DFT results

At the PBEsol+DMFT level, Zn2Ni12CuAg in Cmmm shows an electronic heat capacity coefficient γ of 183.8 mJ/(mol K²).